Crystal  Symmetry  Method  Remark  Result
IrB2  C2/m  r2SCAN meta-GGA  -  unit cell volume 56.10 Å³; number of atoms in the cell 6
Cr₃Ag₄CuO₈  P2, #3  PBE+U  -  unit cell volume (Z = 1) 188.0 Å³
HfSn₃S₈  Cm, #8  PBE+D3(BJ)  -  unit cell volume (24 atoms) 540.1 Å³
V6BC3  Amm2  r2SCAN+rVV10+SOC  -  unit cell volume 184.3 Å³; number of atoms in the cell 20
Cu₃Al₃SeS₅  P31m, #157  B3LYP+SOC  -  unit cell volume (Z = 1) 242.5 Å³; volume per atom 20.21 Å³
ZnAs₂  P2₁/c, #14  r2SCAN meta-GGA  -  unit cell volume (Z = 8) 558.0 Å³
Zr2AlSi2  Immm  DFT-LDA  -  unit cell volume (10 atoms) 165.7 Å³
RbHg2F8  C2/m  r2SCAN+rVV10  -  unit cell volume 407.2 Å³; number of atoms in the cell 22
HfCrFeAl  F4̄3m, #216  DFT (PBEsol)  -  unit cell volume (Z = 4) 224.9 Å³
BaGaSb  P3m1, #156  SevenNet-0+D3(BJ) (machine-learned potential)  doubtful: it relaxed to a cell whose proportions differ from the given one's by over 8%  unit cell volume 94.59 Å³; number of formula units Z 1
In3GaP4  I-43m  PET-MAD-S 1.6 (machine-learned potential)  -  unit cell volume 314.9 Å³; number of formula units Z 2
Na₂AgAuTe₂  P6̄m2, #187  MACE-MPA-0 (machine-learned potential)  -  unit cell volume (6 atoms) 165.7 Å³
Li2YAlSe2S2  C2  HSE06 hybrid DFT  -  unit cell volume (16 atoms) 382.1 Å³; volume per atom 23.88 Å³
Fe3Co2  Fmmm  DFT (PBEsol)  -  unit cell volume (Z = 4) 217.3 Å³
LaRu₂SiP  I4mm, #107  optB86b-vdW  -  unit cell volume 172.2 Å³; number of formula units Z 2; volume per atom 17.22 Å³
Li₂TiNb₃N₆  Pmm2, #25  r2SCAN meta-GGA  -  unit cell volume (Z = 1) 118.3 Å³